Calculations on FeB-type YNi in Pnma with r²SCAN yield a calculated density of 6.10 g/cm³, a cohesive energy of 4.76 eV/atom and a total density of states (TDOS) at E_F of 0.702 per eV per atom.
With r²SCAN, we obtain for ordered V3Ga0.5Al0.5 in No. 38 a volume scaling exponent of the magnetic moment of 6.25 and an incompressibility K of 154 GPa.
Calculations on strontium lanthanum yttrium telluride (Sr4LaY3Te8) in No. 166 with r²SCAN+rVV10 yield a N_4d(E_F) of Sr in states/(eV·Sr atom) of 0.34, a N_5d(E_F) of La in states/(eV·La atom) of 1.03, a N_4f(E_F) of La in states/(eV·La atom) of 0.17, a N_4d(E_F) of Y in states/(eV·Y atom) of 1.11, a N_5s(E_F) of Te in states/(eV·Te atom) of 0.004 and a N_5p(E_F) of Te in states/(eV·Te atom) of 0.063.
With r²SCAN, we obtain for barium strontium palladium oxide (BaSr2PdO5) in No. 71 (remark: has imaginary modes; without LO-TO splitting) a maximum zone-center phonon frequency (no LO-TO splitting) of 558 cm-1.
Calculations on intermetallic Ti4RhPd in No. 65 with r²SCAN yield a R(450 nm) of 56 %, a R(550 nm) of 62 %, a R(633 nm) of 62 % and a R(650 nm) of 61 %.
Calculations on calcium nickel cobalt nitride (Ca2NiCoN2) in No. 47 with r²SCAN yield a separation of the two highest valence bands in the VBM spin channel of 0.03 eV.
Calculations on intermetallic Ca2Rh2In in No. 15 with r²SCAN yield a smallest rhodium–rhodium separation d_min of 2.53 Å, a d_NN(Rh–In) of 2.66 Å and a d_NN(Ca–Rh) of 2.99 Å.
Calculations on intermetallic TiFePtGa in No. 216 with r²SCAN yield a R(450 nm) of 54 %, a R(550 nm) of 48 %, a R(633 nm) of 48 % and a R(650 nm) of 49 %.
With r²SCAN shifted to the HSE06 gap, we obtain for thallium lead tantalum oxide (Tl2PbTa2O7) in No. 139 a lowest photon energy with direct absorption coefficient α_dir ≥ 1 μm⁻¹ of 3.71 eV, a theoretical optical absorption onset relative to E_g of 0.69 eV, a lowest photon energy with direct absorption coefficient α_dir ≥ 10 μm⁻¹ of 3.95 eV, a direct absorption coefficient at 589 nm of 0.00 per μm and a limiting efficiency of a 0.5-micrometre-thick solar cell based on the direct absorption spectrum of 0.4 %.
With r²SCAN, we obtain for alpha-BiB3O6 in C2 a second-order elastic constant C44 of 14.0 GPa, a second-order elastic constant C55 of 79.8 GPa, a second-order elastic constant C66 of 72.6 GPa, a second-order elastic constant C15 of -61.3 GPa, a second-order elastic constant C25 of 9.7 GPa and a second-order elastic constant C35 of -59.9 GPa.
With r²SCAN+U+rVV10, we obtain for cesium potassium manganese chloride (Cs2KMn3Cl9) in No. 160 an energy above the hull (EAH) of 14 meV/atom and a calculated density of 3.27 g/cm³.
With r²SCAN, we obtain for LiCu3 in Pm-3m a density of states within about 0.2 eV of the Fermi energy of 0.331 states/eV per atom.
Calculations on copper scandium sulfide (Cu4ScS4) in No. 121 with r²SCAN yield an imaginary part of the dielectric constant due to interband transitions at 3 eV of 5.3 and an imaginary part of the dielectric constant due to interband transitions at 5 eV of 3.8.
With r²SCAN, we obtain for Ag2 La2 O2 S1 Te1 in No. 99 a hole effective mass in the ab plane of 0.44 m_0 and a m*_h,∥c of 2.0 m_0.
Calculations on nickel hafnium tin sulfide (NiHfSnS3) in No. 63 with r²SCAN+rVV10 yield an average partial charge on nickel by Bader partitioning of 0.18 e, an average partial charge on hafnium by Bader partitioning of 2.15 e, an average partial charge on tin by Bader partitioning of 0.91 e and an average partial charge on sulfur by Bader partitioning of -1.08 e.
Calculations on copper nickel manganese selenide (CuNiMn4Se8) in No. 216 with r²SCAN + spin-orbit coupling yield a spin contribution to the magnetization of 0.54 T.